First-principles data

formula; symmetry; case; method; remark; mean electron effective mass [electron masses]
LiZn2Mn3O8; C2/m; -; r²SCAN+U; -; 0.69
rhombohedral magnesium selenide; R3m; -; r²SCAN+rVV10; -; 0.22
monoclinic Sr2InIrO6; C2/m; -; r²SCAN; -; 7.10
Cs2LiBiF6; Fm-3m; -; r²SCAN; -; 1.30
CO2; Pa-3; +1.5% uniaxial strain along [110]; DFT-LDA; -; 1.61
KSr4(BO3)3; Ama2; -; r²SCAN; -; 0.52
monoclinic LaInCl6; C2/c; on the lattice of YInCl6; rev-vdW-DF2; -; 0.82
triclinic C8H10N2O6; P1; -1.2% uniaxial strain along [100]; r²SCAN+D3(BJ); doubtful; 5.43
monoclinic ordered CdSiAs0.5Sb1.5; C2; -; HSE; -; 0.07
KCuFe2Cl8; P-3; -; r²SCAN+U+rVV10; -; 17.00
BaTeF6; C2/m; -; HSE; doubtful; 1.23
tetragonal perovskite strontium hafnate; -; +0.75% uniaxial strain along [110]; SCAN+rVV10; -; 0.60
cubic Zn4B6O12Te; I-43m; -; r²SCAN; -; 0.45
tetragonal strontium hexafluoroarsenate; I-42d; -; r²SCAN; -; 1.20
trigonal Cd2Zn4SeTe5; P3m1; -; HSE; -; 0.13
Na2Ca2(CO3)3; Amm2; -; r²SCAN; -; 0.77
Pb3SeO6; R-3; -; r²SCAN; -; 0.52
tetragonal aluminum vanadate; I-4; -; r²SCAN; -; 4.70
tetragonal Rb4Hg3Cl10; I4/mmm; -; r²SCAN+rVV10; -; 0.37
trigonal Rb2ScInO4; P-3m1; -; r²SCAN; -; 0.51
monoclinic Tl4NpSe4; C2/m; -; r²SCAN+rVV10; -; 5.40
Y2Ag3BiSe6; C2/m; -; r²SCAN; -; 0.42
YScS3; Pnma; -; r²SCAN; -; 1.40
monoclinic ordered Mg0.5Zn0.5Hf0.5Ti0.5N2; P2/m; -; GGA-PBEsol; doubtful; 0.50
K3V2MoO8; P-3m1; -; r²SCAN+U; -; 3.20
Sn3AsO4F3; R3; -; r²SCAN; -; 1.08
orthorhombic AgCO2N3; Pbcm; -; r²SCAN; -; 2.50
triclinic C12H14Cl4N4O2Pt; P-1; -; GLLB-SC; -; 4.04
C8H24N7Ta; C2/m; -; r²SCAN+rVV10; -; 38.00
monoclinic CdSnAsP; Cc; -; r²SCAN+rVV10; -; 0.05
Cs2WSCl5; I4mm; -; r²SCAN+U+rVV10; -; 4.40
BaZnSiO4; P63; -; r²SCAN; -; 0.46